Computed values

[r²SCAN and r²SCAN+rVV10] Ba(PF6)2 (P1) (remark: signs depend on the cell's orientation): electrons' part of the Pockels coefficient (r12) = 0.33 pm/V, electrons' part of the Pockels coefficient (r61) = 0.33 pm/V, electrons' part of the Pockels coefficient (r22) = -0.42 pm/V, electrons' part of the Pockels coefficient (r52) = 0.17 pm/V, electrons' part of the Pockels coefficient (r41) = 0.17 pm/V, electrons' part of the Pockels coefficient (r63) = 0.17 pm/V
[Meep, on r²SCAN] CaCu9Ga4 (I4/mcm, no. 140): wire-grid extinction ratio at 193 nm = 11.9 dB, wire-grid transmittance at 193 nm = 25 %
[r²SCAN+rVV10] RbPbInCl6 (P-31c): mean electron mass = 2.40 m_e
[r²SCAN+rVV10] C7H4ONBr (P2_1, no. 4): mean Bader charge (C) = 0.14 e, mean Bader charge (H) = 0.11 e, mean Bader charge (O) = -0.79 e, mean Bader charge (N) = -0.58 e, mean Bader charge (Br) = -0.07 e
[DFT-PBEsol] Ag2Pd3Sn (C2/m): density of states within about 0.2 eV of the Fermi level = 0.310 states/eV per atom
[r²SCAN+rVV10] Tl3TmSb2Se6 (C2/m): mean electron mass = 0.23 m_e
[r²SCAN+rVV10] cubic Rb2PtCl6 (111) with an orthorhombic BaH2 (001) overlayer: work of separation = 0.38 J/m², shortest distance across = 2.85 Å, interface dipole = -0.72 eV
[DFT-HSE06] zinc-blende ZnS (F-43m, no. 216), Cl–vacancy pair moving on the S sublattice, q = +1: migration barrier (in all three dimensions) = 2.80 eV